rhombohedral Y$_2$PtAl$_6$Si$_4$ (R-3m, rhombohedral); r2SCAN meta-GGA; resistivity times mean free path along worst axis: 90.1 ×10⁻¹⁶ Ω m²
PrMn7O12 (C2/m); r2SCAN+U; resistivity times mean free path along worst axis: 57.3 ×10⁻¹⁶ Ω m²; spin polarisation of current: 100 %
Sr2Zn3Ga5 (Ibam); r2SCAN meta-GGA; resistivity times mean free path along worst axis: 19.0 ×10⁻¹⁶ Ω m²
tetragonal Sr$_2$Pt$_4$SnSb$_3$ (P-4m2, tetragonal); r2SCAN meta-GGA; resistivity times mean free path along worst axis: 28.6 ×10⁻¹⁶ Ω m²
Ba2Cu3 (R-3m); r2SCAN meta-GGA; resistivity times mean free path along worst axis: 23.5 ×10⁻¹⁶ Ω m²
orthorhombic Nb$_2$PtAu$_2$ (Immm, orthorhombic); r2SCAN meta-GGA; resistivity times mean free path along worst axis: 22.0 ×10⁻¹⁶ Ω m²
rhombohedral Ni$_3$Mn$_3$S$_8$ (R-3m, rhombohedral); r2SCAN meta-GGA; resistivity times mean free path along worst axis: 27.8 ×10⁻¹⁶ Ω m²; spin polarisation of current: 52 %
tetragonal ZrIn$_3$ (I4/mmm, tetragonal); r2SCAN meta-GGA; resistivity times mean free path along worst axis: 19.4 ×10⁻¹⁶ Ω m²
monoclinic Ag$_2$Zn$_2$Ga$_7$ (C2/c, monoclinic); r2SCAN meta-GGA; resistivity times mean free path along worst axis: 20.8 ×10⁻¹⁶ Ω m²
tetragonal ScTi$_3$Co$_4$ (P4/mmm, tetragonal); r2SCAN meta-GGA; resistivity times mean free path along worst axis: 13.4 ×10⁻¹⁶ Ω m²; spin polarisation of current: 67 %
tetragonal PdPtCu$_2$ (P4/mmm, tetragonal); r2SCAN meta-GGA; resistivity times mean free path along worst axis: 8.74 ×10⁻¹⁶ Ω m²
hexagonal Lu$_5$Ge$_3$O (P6$_3$/mcm, hexagonal); r2SCAN meta-GGA; resistivity times mean free path along worst axis: 55.4 ×10⁻¹⁶ Ω m²
hexagonal Ti$_2$AlO (P6$_3$/mmc, hexagonal); r2SCAN meta-GGA; resistivity times mean free path along worst axis: 34.3 ×10⁻¹⁶ Ω m²
TaCoPd (Cmcm); r2SCAN meta-GGA; resistivity times mean free path along worst axis: 22.2 ×10⁻¹⁶ Ω m²
monoclinic Zr$_4$Fe$_2$Ga$_5$ (P2/m, monoclinic); r2SCAN meta-GGA; resistivity times mean free path along worst axis: 28.4 ×10⁻¹⁶ Ω m²; spin polarisation of current: 16 %
trigonal Ba$_3$Fe$_2$ScO$_9$ (P-3m1, trigonal); r2SCAN+U; resistivity times mean free path along worst axis: 39.4 ×10⁻¹⁶ Ω m²; spin polarisation of current: 93 %